{"formula": "CuLaS₂", "sg": "P3m1", "xc": "HISS", "conventional cell volume (Z = 1) [Å³]": 92.80}
{"formula": "AgScSe₃Zn", "sg": "Cm", "xc": "HSE06 hybrid DFT", "unit cell volume (Z = 2) [Å³]": 315.9}
{"formula": "RbAuF6", "sg": "R-3m", "xc": "DFT (PBEsol)", "unit cell volume (hexagonal axes) [Å³]": 406.6, "number of formula units Z": 3}
{"formula": "Cr₄NiTe₈Zn", "sg": "F4̄3m", "xc": "r2SCAN meta-GGA", "cell volume (Z = 4) [Å³]": 1423, "volume per atom [Å³]": 25.41}
{"formula": "B₂Mg₂MnPt₅", "sg": "P4/mbm", "xc": "DFT (PBE)", "unit cell volume (20 atoms) [Å³]": 278.8, "volume per atom [Å³]": 13.94}
{"formula": "AgMgSe₄Zn₂", "sg": "Ama2", "xc": "DFT (PBEsol)", "unit cell volume (32 atoms) [Å³]": 766.5}
{"formula": "Ir2Ni3", "sg": "I4/mmm", "xc": "PET-OMat-S (machine-learned potential)", "unit cell volume (10 atoms) [Å³]": 123.8}
{"formula": "Ga7P6Sb", "sg": "R3m", "xc": "r2SCAN meta-GGA", "volume of the conventional unit cell (hexagonal axes) [Å³]": 896.7, "number of formula units Z": 3}